DD-r²SCANH with spin-orbit coupling gives MgZnTeSe (space group R3m) a calculated band gap of 2.83 eV.
revTPSS predicts that tetragonal PbTiO3 has a calculated band gap of 1.75 eV.
MS1 predicts that YBrClI (space group P-1) (-0.5% uniaxial strain along [010]) has a calculated band gap of 3.07 eV.
hybrid DFT (HSE06) gives CdAl2 (space group Fm-3m) a calculated band gap of 0.00 eV.
DFT (r2SCAN) gives Sc2Pd5Ge (space group Pbam) a calculated band gap of 0.00 eV.
hybrid DFT (HSE06) gives a random alloy of GaSb0.244P0.756 (space group F-43m) a calculated band gap of 1.81 eV.
hybrid DFT (HSE06) predicts that MgCd3Te3Se (space group R3m) has a calculated band gap of 1.82 eV.
hybrid DFT (HSE06) predicts that Ca2ScWO6 (space group C2/m) has a calculated band gap of 0.00 eV.
hybrid DFT (HSE06) predicts that Ba2Fe2Rh2BiAs3 (space group C2) has a calculated band gap of 0.00 eV.
hybrid DFT (HSE06) gives Na2Ni2ZrS4 (space group P-1) a calculated band gap of 0.70 eV.
hybrid DFT (HSE06) predicts that Mg3Zn2In5N5S5 (space group Pmc21) has a calculated band gap of 1.52 eV.
hybrid DFT (HSE06) predicts that chalcopyrite ZnSiP2 (space group I-42d) (+1.6% biaxial strain in the (001) plane) has a calculated band gap of 1.83 eV. Measurements on unstrained ZnSiP2 (I-42d) find a band gap of 2.13 eV (77 K, pseudodirect or indirect, weak, E perpendicular to c, possibly defect-related, absorption).
hybrid DFT (HSE06) gives BaCdCu (space group P-6m2) a calculated band gap of 0.00 eV.
hybrid DFT (HSE06) gives SrMnCr2O8 (space group P-3m1) a calculated band gap of 2.66 eV.
hybrid DFT (HSE06) predicts that Ba2PtSe (space group P4/mmm) has a calculated band gap of 1.60 eV.
DFT-PBEsol gives the (010) face of orthorhombic Ti3Sn (15.6 Å film) a calculated band gap of 0.00 eV.
hybrid DFT (HSE06) gives RbTmGeTe3 (space group P21/m) (remark: 4f levels left out) a calculated band gap of 1.19 eV.
DFT (r2SCAN) gives Lu2CoAl3 (space group P63/mmc) a calculated band gap of 0.00 eV.
hybrid DFT (HSE06) gives ScInS3 (space group Cmc21) a calculated band gap of 2.65 eV.
r²SCAN+rVV10 predicts that IrAl4 (space group R-3m) has a calculated band gap of 0.00 eV.
DFT (r2SCAN) predicts that Ho(SO4)(OH) (space group P21/c) (remark: 4f levels left out) has a calculated band gap of 6.44 eV.
hybrid DFT (HSE06) predicts that Fr2PbF4 (space group I4/mmm) has a calculated band gap of 4.46 eV.
hybrid DFT (HSE06) predicts that SrFeRuAs2 (space group I-4m2) has a calculated band gap of 0.00 eV.
r²SCAN50 gives Ca2CdZnSe4 (space group Pmm2) a calculated band gap of 4.92 eV.
optB86b-vdW gives In3Ga3N5As (space group P3m1) a calculated band gap of 0.00 eV.
hybrid DFT (HSE06) predicts that AgBSeS (space group Cc) has a calculated band gap of 2.67 eV.
hybrid DFT (HSE06) gives Gd4ON3 (space group Cmmm) a calculated band gap of 0.00 eV.
hybrid DFT (HSE06) predicts that YBe2B4O8(BO3) (space group Pna21) has a calculated band gap of 7.25 eV.
DFT-PBEsol gives Co2NiGe2 (space group R3m) (at 4 GPa) a calculated band gap of 0.00 eV.
hybrid DFT (HSE06) gives C17H16ClN2O2P (space group P-1) a calculated band gap of 3.66 eV.
DFT (r2SCAN) gives PrGaTeO6 (space group P-31c) (remark: 4f levels left out) a calculated band gap of 4.12 eV.
hybrid DFT (HSE06) predicts that CoPtRu2Al4 (space group P4mm) (on the lattice of CoPtNi2Al4) has a calculated band gap of 0.00 eV.